1. ordered Cd$_{0.5}$Zn$_{0.5}$S (I-42d), bands: hse06, direction: fastest, kelvin: 300, field: 100, length: 50: ensemble Monte Carlo (on r2SCAN's valleys corrected by HSE06) mean velocity of electrons over their first 50 nm at 100 kV/cm 2.30 10⁷ cm/s, electron mobility along the field by Monte Carlo 520 cm²/(V s)